{"compound": "Cs2Sc4S5", "space_group": "P-1", "method": "r²SCAN+rVV10", "unit cell volume (33 atoms) [Å³]": 1044, "volume per atom [Å³]": 31.63}
{"compound": "LiVF3", "space_group": "R3c, no. 161", "method": "r²SCAN+U", "unit cell volume (hexagonal axes) [Å³]": 326.4, "number of formula units Z": 6, "volume per atom [Å³]": 10.88}